Calculated properties

crystal, symmetry, system, theory, result
Fe14IrGa, Cmmm, -, r²SCAN, resistivity times mean free path along worst axis 17.3 ×10⁻¹⁶ Ω m²; spin polarisation of current 65 %
Cd4 Hg1 Mg1 Se4 Te2, Pmm2, "superlattice, 1/1 stacking", EV93, electron effective mass 0.12 electron masses